crystal, symmetry, method, remark, result
Ga5P3As2, "Cm, No. 8", MACE-MPA-0 (machine-learned potential), -, unit cell volume 438.2 Å³; number of formula units Z 2
Ti2GeO6, "C2, No. 5", rigid-ion Morse (force field), doubtful, unit cell volume (Z = 2) 332.5 Å³; volume per atom 18.47 Å³
Zr2Hf2C3N, "R-3m, No. 166", PET-MAD-S 1.6 (machine-learned potential), -, unit cell volume (hexagonal axes) 303.4 Å³; number of formula units Z 3
ZnSnN2 (zinc tin nitride), "R3m, No. 160", PBE, -, "unit cell volume (hexagonal axes, 12 atoms) 168.6 Å³"
Re2O7 (dirhenium heptoxide), "P2_12_12_1, No. 19", RPBE, it relaxed far from the starting structure, volume of the unit cell (72 atoms) 1429 Å³; volume per atom 19.85 Å³
Mg6O6S, "P2, No. 3", r2SCAN+rVV10, -, volume of the conventional unit cell 413.0 Å³; number of formula units Z 3; volume per atom 10.59 Å³
Al3SrB, "Cmmm, No. 65", r²SCAN, -, cell volume (60 atoms) 1174 Å³; volume per atom 19.57 Å³
Ti3SiO8, "P-43m, No. 215", r²SCAN, -, unit cell volume (12 atoms) 108.4 Å³